compound	symmetry	theory	result
monoclinic Mg3CuS2Te2	C2	SevenNet-0 (machine-learned potential)	unit cell volume 421.9 Å³; number of atoms in the cell 16; volume per atom 26.37 Å³
monoclinic Sc2Sn2O5	P2/c	r²SCAN+rVV10	unit cell volume (18 atoms) 283.0 Å³
monoclinic TiSiO4	P2	MACE-MPA-0+D3(BJ) (machine-learned potential)	unit cell volume 270.1 Å³; number of atoms in the cell 18
tetragonal LuAu2	I4/mmm	rVV10	unit cell volume (6 atoms) 124.6 Å³